{"formula": "strontium aluminum niobate", "sg": "P4/mmm", "xc": "PBEsol", "volume of the conventional unit cell (Z = 1) [Å³]": 118.4, "volume per atom [Å³]": 11.84}
{"formula": "Pb₆SSe₃Te₂", "sg": "P3m1", "xc": "PBEsol", "volume of the conventional unit cell (Z = 1) [Å³]": 352.3}
{"formula": "Au₄CoCuSn₂", "sg": "I4mm", "xc": "MS2", "volume of the conventional unit cell [Å³]": 271.7, "number of atoms in the cell": 16, "volume per atom [Å³]": 16.98}
{"formula": "WC-type tungsten mononitride", "xc": "PBEsol", "volume of the conventional unit cell (Z = 1) [Å³]": 20.12, "volume per atom [Å³]": 10.06}